crystal, symmetry, method, result
Ge2 Pb1 Si1 Sn4, No. 6, r²SCAN, conventional cell volume (Z = 1) 245.0 Å³; volume per atom 30.62 Å³
Ag5 Ba2 La1 Se6, No. 12, r2SCAN+rVV10, volume of the conventional unit cell (Z = 2) 726.3 Å³
Ni1 Si2 V1, No. 11, r²SCAN, unit-cell volume 105.0 Å³; number of atoms in the cell 8
N3 Ta2 W1, No. 8, r2SCAN+SOC, conventional cell volume 126.7 Å³; number of formula units Z 2